Computed values

CsSmGeS4 in P212121 by r²SCAN+rVV10 → bulk modulus 26 GPa
LaMoO₄ in C2/c by r²SCAN+U → largest atomic moment 0.48 μB, magnetisation 0.00 T, lead of parallel spins over the best other order -2 meV per magnetic atom
AuCuS in Cmcm, constrained to the AgCuS lattice by DFT (PBEsol) (remark: without LO-TO splitting) → top optical phonon 349 cm⁻¹
WNiP₂ in P6₃/mmc by HSE06 with spin–orbit coupling → undoped conductivity over relaxation time (a, 300 K) 210 ×10¹⁸ per Ω m s, undoped conductivity over relaxation time (a, 600 K) 210 ×10¹⁸ per Ω m s, undoped conductivity over relaxation time (a, 900 K) 210 ×10¹⁸ per Ω m s, undoped conductivity over relaxation time (c, 300 K) 250 ×10¹⁸ per Ω m s, undoped conductivity over relaxation time (c, 600 K) 250 ×10¹⁸ per Ω m s, undoped conductivity over relaxation time (c, 900 K) 250 ×10¹⁸ per Ω m s
Tl2NpO2F4 in C2/m by r2SCAN meta-GGA → energy above hull 0.0 meV/atom, cohesive energy 4.68 eV/atom, density 7.81 g/cm³, formation energy with spin-orbit coupling -2.681 eV/atom
ScH2Br in R-3m by r²SCAN+rVV10 → mean phonon frequency (Sc) 232 cm-1, mean phonon frequency (H) 1021 cm-1, mean phonon frequency (Br) 136 cm-1
Sr3TeS2 in Immm, interstitial H by r²SCAN+rVV10 with HSE06 band edges → transition level above valence band (+1/-1) 1.39 eV, transition level below conduction band (+1/-1) 1.26 eV
NaEu4S5 in I4/m by r²SCAN+rVV10 → mean Bader basin volume (Na) 9.3 Å³, mean Bader basin volume (Eu) 19.1 Å³, mean Bader basin volume (S) 31.9 Å³
HoSeF in Pnma by HSE06 hybrid DFT (remark: 4f levels left out) → calculated band gap 3.8 eV
Tl2Mn(SeO4)2·6H2O in P21/c by r²SCAN+U → energy above hull 3 meV/atom, density 3.91 g/cm³, formation energy with spin-orbit coupling -1.108 eV/atom [experiment: density 3.833 g/cm³ (single crystal, 293 K)]
WMoS4 in P-6m2, interstitial H by the study of a defect (r²SCAN+rVV10, against HSE06's band edges) → defect's formation energy in mid-gap, under the growth that favours it 2.09 eV
BaLaPt₈B₂ in P6/mmm by r2SCAN meta-GGA → states at the Fermi level 0.28 per eV per atom
BaZn2O3 in Immm, temperature: 300 by HSE06 hybrid DFT → lattice thermal conductivity in its best direction at 300 K by the Boltzmann equation in HSE06 4.08 W/(m K), mean lattice thermal conductivity with one isotope of each element at 300 K by the Boltzmann equation in HSE06 3.87 W/(m K), share of the heat-carrying phonons' scattering that is by four-phonon collisions at 300 K by the Boltzmann equation in HSE06 9.1 %, free path beyond which half of the heat is carried at 300 K by the Boltzmann equation in HSE06 18.6 nm, lattice thermal conductivity along a at 300 K by the Boltzmann equation in HSE06 4.08 W/(m K), lattice thermal conductivity along b at 300 K by the Boltzmann equation in HSE06 3.70 W/(m K)
Zr4N3 in C2/m by r2SCAN meta-GGA → mean interband ε2 from 800 to 2500 nm 34
K2TaCl4F2 in C2/m by r²SCAN+rVV10 → calculated band gap 1.4 eV
TiGeSi in Imm2 by WC → density of states within about 0.2 eV of the Fermi level 0.519 states/eV per atom, mean Fermi velocity 5.681 10⁵ m/s